Computed values

crystal; space group; case; functional; mean in-plane stress, positive in tension [GPa]
SrMg6Al2; P4/mmm; +1.5% biaxial strain in the (001) plane; rSCAN; 0.442
Al3B2Sb5; I-4m2, no. 119; -4.5% biaxial strain in (001), no Poisson relaxation; r²SCAN; -8.539